Co₂Sn₂Ge [No. 164]; PET-MAD, harmonic, at constant volume, on a structure that the potential relaxed and DFT didn't; harmonic heat capacity at 298 K by a learned potential: 117.0 J/(mol K)
NaLi3Be2F8 [Ima2], element: Li; a learned potential, harmonic, at constant volume, on a structure that the potential relaxed and DFT didn't; harmonic heat capacity at 298 K by a learned potential: 266 J/(mol K)
Be₂SiON₂ [No. 36]; a learned potential, harmonic, at constant volume, on a structure that the potential relaxed and DFT didn't; harmonic heat capacity at 298 K by a learned potential: 75.0 J/(mol K)
BiScSnO5 [P21/c]; PET-MAD, harmonic, at constant volume, on a structure that the potential relaxed and DFT didn't; harmonic heat capacity at 298 K by a learned potential: 157.6 J/(mol K)
Ba₅SbI₄ [No. 87]; a learned potential, harmonic, at constant volume, without any electrons' part, on a structure that the potential relaxed and DFT didn't; harmonic heat capacity at 298 K by a learned potential: 246 J/(mol K)
Sr₄Se₃ [No. 166]; a learned potential, harmonic, at constant volume, without any electrons' part, on a structure that the potential relaxed and DFT didn't; harmonic heat capacity at 298 K by a learned potential: 170.1 J/(mol K)
Sc₃Ge₂ [No. 67]; PET-MAD, harmonic, at constant volume, on a structure that the potential relaxed and DFT didn't; harmonic heat capacity at 298 K by a learned potential: 116.5 J/(mol K)
Pd3SnO5 [P2/m]; PET-MAD, harmonic, at constant volume, on a structure that the potential relaxed and DFT didn't; harmonic heat capacity at 298 K by a learned potential: 171.0 J/(mol K)
AgAu₅Se₃ [No. 74]; PET-MAD, harmonic, at constant volume, on a structure that the potential relaxed and DFT didn't; harmonic heat capacity at 298 K by a learned potential: 217.8 J/(mol K)
LaTi₄Pd₂ [No. 65]; a learned potential, harmonic, at constant volume, without any electrons' part, on a structure that the potential relaxed and DFT didn't; harmonic heat capacity at 298 K by a learned potential: 163.8 J/(mol K)
LaAg₈Al₄ [No. 140], element: La; a learned potential, harmonic, at constant volume, without any electrons' part, on a structure that the potential relaxed and DFT didn't; harmonic heat capacity at 298 K by a learned potential: 308 J/(mol K)
La5Y2Ga7O21 [R3]; a learned potential, harmonic, at constant volume, on a structure that the potential relaxed and DFT didn't; harmonic heat capacity at 298 K by a learned potential: 690 J/(mol K)
FeZrF₇ [No. 71]; PET-OMat, harmonic, at constant volume, on a structure that the potential relaxed and DFT didn't; harmonic heat capacity at 298 K by a learned potential: 188.1 J/(mol K)
BaMn₃Se₄ [No. 152]; PET-OMat, harmonic, at constant volume, on a structure that the potential relaxed and DFT didn't; harmonic heat capacity at 298 K by a learned potential: 192.0 J/(mol K)
CaCSbF [No. 6]; PET-MAD, harmonic, at constant volume, on a structure that the potential relaxed and DFT didn't; harmonic heat capacity at 298 K by a learned potential: 78.4 J/(mol K)
NdNiPt₂Si [No. 99]; a learned potential, harmonic, at constant volume, without any electrons' part, on a structure that the potential relaxed and DFT didn't; harmonic heat capacity at 298 K by a learned potential: 115.5 J/(mol K)